Calculated properties

## HfTa/a-ZrO<sub>2</sub> interface
r²SCAN with HSE06 band edges results
remark: a learned potential made the glass; doubtful
φ<sub>Bp</sub>: 4.22 eV

## V<sub>5</sub>Sb(PO<sub>4</sub>)<sub>6</sub> (P1)
r²SCAN+U results
magnetization M: 0.06 Bohr magnetons per atom